DFT results

| compound | symmetry | theory | electrons' conductivity mass on HSE06's bands [mₑ] |
|---|---|---|---|
| zinc-blende MgSe | F-43m | a thermal average over PBEsol's bands (fitted to HSE06's) | 0.216 |